Calculated properties

r2SCAN+rVV10 shifted to the HSE06 gap run on MgLiCsS₂ (space group C2/m) finished: energy at which direct absorption first reaches 1 per micrometre = 4.37 eV, calculated onset energy in excess of the band gap Eg = 0.07 eV, energy at which direct absorption first reaches 10 per micrometre = 5.07 eV, α_direct at λ = 589 nm = 0.00 per μm, ideal PCE at 0.5 μm absorber thickness (direct transitions only) = 0.0 %